Calculated properties

According to r2SCAN+rVV10 with HSE06 band edges, a rock-salt NaI(110)/rhombohedral SrCN$_2$(01-12) stack has a valence band offset ΔE$_v$ (positive if lower in SrCN$_2$) of -0.29 eV and a conduction band offset ΔE$_c$ (positive if lower in SrCN$_2$) of -0.23 eV.